First-principles data

* MgO6TaTi2 (R3): PBEsol conventional cell volume (hexagonal axes, Z = 3) 316.7 Å³
* wurtzite InN (P63mc): RPBE conventional cell volume (Z = 2) 65.95 Å³
* AuPd4 (I4/mmm): r2SCAN conventional cell volume (Z = 2) 155.5 Å³
* AuCd2Cs (R3m): r2SCAN conventional cell volume (hexagonal axes) 414.7 Å³, number of atoms in the cell 12
* C3Ge2Si2Sn (P1): PBEsol conventional cell volume (16 atoms) 229.7 Å³
* Os7Sb3Ti5 (R3m): r2SCAN conventional cell volume (hexagonal axes, Z = 3) 722.2 Å³
* GeKTe3V (P21/m): r2SCAN+rVV10 conventional cell volume (12 atoms) 363.7 Å³, volume per atom 30.31 Å³
* AlCl2Ge8H19N2 (P21): r2SCAN+D3(BJ) conventional cell volume 987.9 Å³, number of atoms in the cell 64
* AlIrV6 (Pm-3): r2SCAN+SOC conventional cell volume 107.8 Å³, number of atoms in the cell 8
* Al3MoPtTi (Amm2): r2SCAN+SOC conventional cell volume 180.1 Å³, number of formula units Z 2, volume per atom 15.01 Å³
* As3Cu2RbZn2 (P-4m2): AM05 conventional cell volume 162.8 Å³, number of formula units Z 1, volume per atom 20.35 Å³
* SmVO3 (Pnma): r2SCAN+U+rVV10 conventional cell volume 230.6 Å³, number of atoms in the cell 20, volume per atom 11.53 Å³
* Cu6InSn (P-6m2): HSE06 conventional cell volume (Z = 1) 114.8 Å³
* K3PmPr2Se6 (C2/m): r2SCAN+rVV10 conventional cell volume 735.8 Å³, number of formula units Z 2, volume per atom 30.66 Å³
* GaInNSb (R3m): PBEsol conventional cell volume (hexagonal axes) 256.8 Å³, number of formula units Z 3
* AlRh (R-3m): MACE-MPA-0 (machine-learned potential) conventional cell volume (hexagonal axes, 6 atoms) 81.08 Å³
* Ir2RuW (Cmcm): HSE06 conventional cell volume (Z = 4) 225.1 Å³
* H4MgNi4 (I4/m): PBEsol conventional cell volume (Z = 2) 133.0 Å³
* TeY (P-6m2): PBEsol conventional cell volume (Z = 1) 56.62 Å³
* LiBe2BS4 (Pmn21): PBEsol conventional cell volume (16 atoms) 230.4 Å³, volume per atom 14.40 Å³
* Al5AuS8 (F-43m): PET-OMat-S+D3(BJ) (machine-learned potential) conventional cell volume (56 atoms) 1015 Å³
* zinc-blende CuI: PBE conventional cell volume 227.8 Å³, number of atoms in the cell 8, volume per atom 28.48 Å³
* YBiI6 (R3): PBE+D3(BJ) conventional cell volume (hexagonal axes, 24 atoms) 1002 Å³
* monoclinic CuF2: AM05 conventional cell volume (6 atoms) 70.86 Å³